Computed values

According to r²SCAN, Al2GaInB2Sb6 (C2) has an average volume per atom of 26.2 Å^3/atom.
According to MACE-MPA-0 (machine-learned potential), Nb5V5Cr2 (Pmma) (2 + 2 superlattice) has an average volume per atom of 15.2 Å^3/atom.
At the r²SCAN level, K3FeO2 (P41212) shows a largest sphere-integrated spin magnetisation of 2.50 μ_B, an average spin splitting in the highest 1 eV of occupied states of 0.027 eV, an average spin splitting in the lowest 1 eV of unoccupied states of 0.040 eV and an energy of the lowest competing magnetic order relative to the lowest altermagnetic order of 0.9 meV per magnetic atom.
According to r2SCAN+rVV10, cubic CaO (100) on tetragonal MgSb2O6 (100) has an interfacial work of separation of 0.549 J/m2, a shortest film–substrate distance of 2.54 Å and an interfacial dipole of -1.59 eV.